First-principles data

r²SCAN predicts that Zn<sub>2</sub>Ga<sub>2</sub>Al<sub>3</sub> (P-1, no. 2) has a unit cell volume of 119.3 Å³ and a number of atoms in the cell of 7.

r²SCAN+rVV10 predicts that RbYGeSe<sub>3</sub> (P2<sub>1</sub>/m, no. 11) has a unit cell volume (12 atoms) of 365.8 Å³.

r²SCAN predicts that Zr<sub>2</sub>CoNiSi<sub>2</sub> (C2/m, no. 12) has a unit cell volume of 176.4 Å³, a number of formula units Z of 2 and a volume per atom of 14.70 Å³.

PBEsol gives InGaSb2 (Pmn21) a unit cell volume of 251.9 Å³ and a number of formula units Z of 2.

r²SCAN predicts that Hf<sub>8</sub>InGa<sub>3</sub>C<sub>4</sub> (Imm2, no. 44) has a unit cell volume of 528.4 Å³, a number of formula units Z of 2 and a volume per atom of 16.51 Å³.

CHGNet 0.3.0 (machine-learned potential) predicts that WAlB MAB phase (remark: doubtful: it relaxed to a cell whose proportions differ from the given one's by over 8%) has a unit cell volume of 155.1 Å³, a number of atoms in the cell of 12 and a volume per atom of 12.92 Å³.

r²SCAN gives Ba<sub>8</sub>Bi<sub>15</sub>NbO<sub>48</sub> (P312, no. 149) a unit cell volume of 1252 Å³ and a number of atoms in the cell of 72.

SevenNet-l3i5 (machine-learned potential) predicts that MgLuNi<sub>2</sub>P<sub>2</sub> (P-3m1, no. 164) has a unit cell volume (6 atoms) of 93.27 Å³.

r²SCAN+D4 gives Na<sub>6</sub>Si<sub>3</sub>OS<sub>8</sub> (P2<sub>1</sub>/c, no. 14) a unit cell volume (72 atoms) of 1547 Å³ and a volume per atom of 21.49 Å³.

LDA gives Ti<sub>2</sub>Br<sub>5</sub>F (Amm2, no. 38) (remark: doubtful: this method may have relaxed the cell to another structure than the given one) a unit cell volume (16 atoms) of 398.2 Å³ and a volume per atom of 24.89 Å³.

MACE-MPA-0 (machine-learned potential) gives Cs<sub>4</sub>Zn<sub>4</sub>As<sub>3</sub>P (Imm2, no. 44) a unit cell volume of 753.9 Å³ and a number of atoms in the cell of 24.

r²SCAN predicts that V<sub>5</sub>Ni (Cmmm, no. 65) has a unit cell volume (Z = 2) of 152.3 Å³.

PET-OMAD-S (machine-learned potential) gives TiCd (P4/nmm, no. 129) a unit cell volume of 72.69 Å³ and a number of formula units Z of 2.

r²SCAN predicts that Pb<sub>4</sub>CdSe<sub>2</sub>Te<sub>3</sub> (I4mm, no. 107) has a unit cell volume of 630.6 Å³, a number of atoms in the cell of 20 and a volume per atom of 31.53 Å³.

SevenNet-l3i5 (machine-learned potential) predicts that Hf2ZrSiO8 (Pm) has a unit cell volume (Z = 1) of 137.9 Å³ and a volume per atom of 11.49 Å³.

r²SCAN gives CdHg2ZnS2Se2 (Pmm2) a unit cell volume of 206.6 Å³ and a number of atoms in the cell of 8.